{"formula": "anatase TiO2", "sg": "I41/amd", "xc": "DFT (PBE)", "unit cell volume (Z = 4) [Å³]": 139.8}
{"formula": "HfAu4Zn", "sg": "P-1", "xc": "HSE03", "conventional cell volume (Z = 1) [Å³]": 105.6}
{"formula": "CsSnF2Br", "sg": "Cm", "xc": "PBEsol+D3(BJ)", "volume of the conventional unit cell [Å³]": 270.6, "number of atoms in the cell": 10}
{"formula": "rhombohedral magnesium sulphide", "sg": "#160", "xc": "DFT (PBEsol)", "conventional cell volume (hexagonal axes, Z = 24) [Å³]": 1108}
{"formula": "trigonal WMoS2Se2", "sg": "#156", "xc": "GFN1-xTB (tight binding)", "volume of the unit cell [Å³]": 109.9, "number of atoms in the cell": 6, "volume per atom [Å³]": 18.31}
{"formula": "trigonal Cr2PdTe6", "sg": "#162", "xc": "OFR2", "conventional cell volume [Å³]": 225.8, "number of formula units Z": 1}
{"formula": "hexagonal Ca2Sm3Pt3", "sg": "#193", "xc": "r2SCAN meta-GGA", "volume of the unit cell (16 atoms) [Å³]": 395.5}
{"formula": "LiTl2YCl6", "sg": "P21/c", "xc": "r2SCAN+rVV10", "unit cell volume [Å³]": 522.8, "number of formula units Z": 2}
{"formula": "orthorhombic NaMn2GaO4", "sg": "#31", "xc": "r2SCAN meta-GGA", "cell volume V (16 atoms) [Å³]": 209.4, "volume per atom [Å³]": 13.09}
{"formula": "cubic LaIn3", "sg": "#221", "xc": "rev-vdW-DF2", "unit cell volume (4 atoms) [Å³]": 109.4}
{"formula": "orthorhombic Ag2Pd2O7", "sg": "#47", "xc": "r2SCAN meta-GGA", "unit cell volume [Å³]": 305.4, "number of formula units Z": 2, "volume per atom [Å³]": 13.88}
{"formula": "monoclinic LuInTa2O8", "sg": "#3", "xc": "SevenNet-l3i5 (machine-learned potential)", "cell volume V (12 atoms) [Å³]": 151.4}
{"formula": "monoclinic Co2Ni3PtGe6", "sg": "#6", "xc": "r2SCAN meta-GGA", "conventional cell volume [Å³]": 159.6, "number of atoms in the cell": 12}
{"formula": "cubic Fe12Co3Ni", "sg": "#221", "xc": "DFT (PBEsol)", "cell volume (Z = 1) [Å³]": 176.4}
{"formula": "monoclinic carborundum", "sg": "#8", "xc": "DFT (PBE)", "cell volume (Z = 6) [Å³]": 127.4}
{"formula": "triclinic AsI3F6", "sg": "#2", "xc": "r2SCAN+rVV10", "volume of the conventional unit cell (20 atoms) [Å³]": 443.0, "volume per atom [Å³]": 22.15}